Computed values

At the DFT-HSE06 level, Ga₂BaBr₆ in R3, No. 146 shows a calculated lowest direct bandgap of 4.21 eV and a calculated band gap in the presence of spin-orbit coupling of 4.18 eV. According to DFT-r2SCAN, yttrium pyrogermanate in P2₁/c, No. 14 has a calculated lowest direct bandgap of 4.68 eV. At the DFT-HSE06 level, strontium arsenate in R-3m, No. 166 shows a calculated lowest direct bandgap of 6.21 eV. According to DFT-HSE06, NaPb2IO6 in P21/c has a calculated lowest direct bandgap of 4.43 eV, a calculated band gap in the presence of spin-orbit coupling of 4.03 eV and a calculated min. direct gap (incl. SOC) of 4.11 eV.